DFT results

formula  space group  system  method  remark  result
(01-12) Tl6TeO6 surface  R-3  outermost layer TlO, subsurface Tl  r²SCAN  -  surface energy per unit area 0.20 J/m²
Co2ClF3  C2/m  -  r2SCAN+U+rVV10  -  energy above hull (E_hull) 90 meV atom⁻¹; ρ 3.77 g/cc
Hf2CoIrBi2  Pm  -  r²SCAN  -  energy above hull (E_hull) 13 meV atom⁻¹; atomization energy per atom 5.35 eV atom⁻¹; ρ 13.67 g/cc; heat of formation with spin-orbit effects included -0.447 eV atom⁻¹
AgBiTe2  R-3m  n-type conduction  r2SCAN + SOC  The undoped crystal's own electrons and holes change the coefficient by 10 μV/K or more up to 10²⁰ per cm³ at 300 K, up to 10²⁰ at 600 K and up to 10²⁰ at 900 K, and the second set's often at heavier doping and lower temperature too. Those values, of which some even have their sign reversed, hang on the overlap, and on giving electrons and holes the same relaxation time. r2SCAN can close a real gap. HSE06 gives these bands a gap of 0.15 eV  max. power factor/τ (Seebeck magnitude ≥ 100 μV/K, T = 600 K) 50 ×10¹⁰ W/(m K² s); max. power factor/τ (Seebeck magnitude ≥ 100 μV/K, T = 900 K) 98 ×10¹⁰ W/(m K² s)
LiCa2YSe4  P2/m  -  r²SCAN  -  electronic band gap at the r2SCAN level without SOC 1.66 eV
LaCuO2  P63/mmc  -  OFR2  doubtful  directional harmonic mean hole mass ⟨1/mh*⟩⁻¹ 2.021 m_0
Ru2RhCo3Al6  Pm  neutral missing Co atom (v_Co) (site 2 of 3), 36-atom cell, from the pure elements  HSE06  doubtful: it includes the strain energy of another functional's geometry  formation energy 1.38 eV
ThOSe  P4/nmm  Th self-interstitial (Th_i)  HSE06  -  transition level ε(4+/3+) measured from the VBM 1.25 eV; transition level ε(4+/3+) measured down from the CBM 0.36 eV; transition level ε(3+/2+) measured from the VBM 1.52 eV; transition level ε(3+/2+) measured down from the CBM 0.09 eV
LaNiCuGa  R3m  -1.5% uniaxial strain along [1-100]  PBEsol  -  lowest ω_opt(Γ) (< 0 if imaginary) 85.45 cm⁻¹
LiAlVF6  P-31c  -  r2SCAN + SOC  -  orbital moment μL of V for spins parallel to the c axis -0.027 μB; V orbital magnetic moment (spin quantization axis along [1 −1 0]) -0.025 μB
Mg2GeO4  Pnma  -  derived from HSE06, and from the study of self-trapping (r2SCAN, with the carrier's self-interaction removed), with any spin-orbit correction  -  calculated bandgap with any SOC correction, minus the depth of the hole polaron level 3.44 eV
MgP4  P21/c  at 5 GPa  r²SCAN  without LO-TO splitting  highest Γ-point phonon frequency 510 cm⁻¹
Na3AmF8  I4/mmm  -  r²SCAN  -  6d orbital population per Am atom (occupied states) 1.2; centroid of the occupied Am 6d PDOS (E_VBM = 0) -3.44 eV; 5f orbital population per Am atom (occupied states) 5.5; centroid of the occupied Am 5f PDOS (E_VBM = 0) -1.86 eV; 2p orbital population per F atom (occupied states) 5.5; centroid of the occupied F 2p PDOS (E_VBM = 0) -2.20 eV
HfTi2N  Cmmm  -  PBEsol+DMFT  -  maximum PM-phase persistent d-shell moment 0.041 μB; largest instantaneous d-shell magnetic moment 1.573 μB; quasiparticle mass renormalization 1.120
(100) Hf5Te4 surface  I4/m  outermost layer Te, subsurface Hf  r²SCAN  -  work function Φ 3.39 eV
CuFeRhO4  C2221  -  r2SCAN+U shifted to the HSE06 gap  -  long-wavelength refractive index 2.84; electronic contribution to the dielectric constant 8.06; refractive index at 589 nm 4.05; long-wavelength birefringence 0.110; birefringence Δn at 589 nm 0.636; threshold energy for direct absorption of 1 per micrometer 2.11 eV